Calculations on AlYN2 (space group Fdd2) with DFT (r2SCAN) yield a unit-cell volume of 405.8 Å³ and a number of atoms in the cell of 32.
With DFT-PBEsol, we obtain for Y2MgTe4 (space group C2/m) a unit-cell volume of 435.1 Å³ and a number of atoms in the cell of 14.
Calculations on NiMgSi2O6 (space group C2/c) with r2SCAN+U yield a unit-cell volume (Z = 4) of 401.6 Å³.
With hybrid DFT (HSE06), we obtain for EuNiZnAl2 (space group I4mm) a unit-cell volume (Z = 2) of 190.6 Å³ and a volume per atom of 19.06 Å³.